* RaMn4FeGe2Sb in P4/mmm: r2SCAN meta-GGA (remark: the magnetic order is undecided) net moment per formula unit 0.00 μB
* monoclinic cobalt diarsenide: GGA-PBE magnetic moment 0.00 μB/formula unit
* CoLa3 in No. 193: r2SCAN meta-GGA total spin moment 0.00 μB/formula unit
* Ni8Co3Fe in No. 162: HSE06 hybrid DFT (remark: doubtful: the cell isn't fully relaxed) total magnetic moment per formula unit 15.86 μB
* ZrPdAl in Pnma: r2SCAN meta-GGA net magnetic moment per f.u. 0.61 μB
* CuHg3O4 in P-4: r2SCAN+U (remark: the magnetic order is undecided) magnetic moment 0.00 μB/formula unit
* SiH2F2 in No. 42: r2SCAN+D4 magnetic moment 0.00 μB/formula unit
* Sc3BSe6 in Pnma: r2SCAN+rVV10 magnetic moment 0.00 μB/formula unit
* Ca6RuO8H in No. 107: r2SCAN meta-GGA magnetic moment per formula unit 0.00 μB
* CrTa2Si2C5 in No. 156: HSE06 hybrid DFT (remark: doubtful) magnetic moment 0.35 μB per formula unit
* Cr2OCl2 in No. 70: HSE06 hybrid DFT net moment per formula unit 0.00 μB
* CoLi2F4 in No. 65: r2SCAN+rVV10 total spin moment 0.00 μB per formula unit
* Be6Mg2PoTe7 in No. 115: r2SCAN+rVV10 total magnetic moment 0.00 μB per formula unit
* CoSrRbO3 in No. 64: r2SCAN meta-GGA total spin moment per formula unit 0.00 μB
* CaBiO4N in No. 8: HSE06 hybrid DFT total magnetic moment per formula unit 0.00 μB
* SrPdNi4 in P-6m2: PBEsol+SOC (remark: another spin order may be lower) total spin moment 2.10 μB per formula unit
* TlSmSe2 in No. 166: r2SCAN meta-GGA (remark: other calculations of this phase find no net moment) magnetic moment 5.12 μB per formula unit
* Co4W2Nb5Ti in No. 139: optB88-vdW (remark: doubtful: the result may owe much to the strain of another method's geometry; another spin order may be lower) net magnetic moment 4.21 μB per formula unit
* TiBr2 in P-3m1: r2SCAN+D4 (remark: in its own antiferromagnetic order) magnetic moment 0.00 μB/formula unit
* In2Ni3Co in No. 8: r2SCAN meta-GGA (remark: another spin order may be lower) net moment per formula unit 1.94 μB
* AlV2Ti2C3 MAX phase: r2SCAN meta-GGA net magnetic moment 0.00 μB per formula unit
* IrFeMn2 in No. 123: r2SCAN meta-GGA (remark: the magnetic order is undecided) magnetic moment 2.6 μB per formula unit
* ScCuBaTe3 in No. 63: GGA-PBE total spin moment 0.00 μB per formula unit
* AlCo2Ge2 in No. 129: r2SCAN+rVV10 magnetic moment 0.00 μB/formula unit
* Ti5Sb3 in No. 193: GGA-PBE total spin moment 1.13 μB/formula unit
* Ti2CrN3 in No. 164: GGA-PBE (remark: another spin order may be lower) total magnetic moment per formula unit 2.19 μB
* BeSiSb2 in No. 122: r2SCAN meta-GGA magnetic moment 0.00 μB/formula unit
* FeCo5 in No. 65: BLYP net magnetic moment per f.u. 10.54 μB
* Hf2TiN in Immm: r2SCAN meta-GGA net magnetic moment 0.00 μB/formula unit
* YLi6Sb3 in No. 71: r2SCAN meta-GGA total magnetic moment per formula unit 0.00 μB
* AgCs2GeBr4Cl2 in No. 164: r2SCAN+rVV10 total spin moment 0.00 μB/formula unit
* orthorhombic perovskite rubidium niobate: r2SCAN meta-GGA total magnetic moment 0.00 μB per formula unit